| Compound | Space group | Method | Remark | Result |
|---|---|---|---|---|
| orthorhombic Pt$_{3}$Ta$_{2}$S$_{8}$ | Pbam, No. 55 | HSE06 with spin–orbit coupling | - | intrinsic carrier conc. (T = 600 K) 1.8e+15 per cm³; intrinsic carrier conc. (T = 900 K) 1.4e+17 per cm³ |
| MgTiN2 | Pnma | r2SCAN with spin–orbit coupling | The undoped crystal's own electrons and holes change the coefficient by 10 μV/K or more up to 10¹⁸ per cm³ at 900 K, and the second set's often at heavier doping and lower temperature too. Those values hang on the gap, and on giving electrons and holes the same relaxation time. r2SCAN usually makes a gap too narrow. HSE06 gives these bands a gap of 1.65 eV | intrinsic carrier conc. (T = 600 K) 6.1e+15 per cm³; intrinsic carrier conc. (T = 900 K) 2.3e+17 per cm³ |
| cubic PbTe$_{2}$ | Pa$\bar{3}$, No. 205 | HSE06 with spin–orbit coupling | - | intrinsic carrier conc. (T = 300 K) 5e+17 per cm³; intrinsic carrier conc. (T = 600 K) 4.8e+18 per cm³; intrinsic carrier conc. (T = 900 K) 1.9e+19 per cm³ |
| hexagonal TiS | P$\bar{6}$m2, No. 187 | HSE06 with spin–orbit coupling | - | intrinsic carrier conc. (T = 300 K) 3.2e+20 per cm³; intrinsic carrier conc. (T = 600 K) 3.8e+20 per cm³; intrinsic carrier conc. (T = 900 K) 4.8e+20 per cm³ |